Simulation summary

Task: estimate the r2SCAN+rVV10 result for amorphous La22.6Zr15O59.3N3.1 (remark: a learned potential made the glass).
Answer: isochoric specific heat capacity from harmonic phonons at 100 K 0.174 kJ/(kg K), isochoric specific heat capacity from harmonic phonons at 150 K 0.252 kJ/(kg K), isochoric specific heat capacity from harmonic phonons at 200 K 0.307 kJ/(kg K), isochoric specific heat capacity from harmonic phonons at 250 K 0.345 kJ/(kg K), isochoric specific heat capacity from harmonic phonons at 300 K 0.371 kJ/(kg K) and isochoric specific heat capacity from harmonic phonons at 400 K 0.402 kJ/(kg K)

Task: estimate the r²SCAN result for strontium hafnium oxide [R-3].
Answer: B 123 GPa

Task: estimate the r2SCAN+rVV10 with HSE06 band edges result for Lu2O3(110)/BeSe(110).
Answer: valence band offset of Lu2O3 with respect to BeSe -2.63 eV and conduction band offset of Lu2O3 with respect to BeSe -0.253 eV

Q: What does r²SCAN give for the S(O)–Ti(Ga) complex in beta-gallium sesquioxide?
A: The metastable charge-state transition level (+4/+3) referenced to the VBM is -0.27 eV, the metastable charge-state transition level (+3/+2) referenced to the VBM is 0.71 eV and the metastable charge-state transition level (+2/+1) referenced to the VBM is 0.05 eV.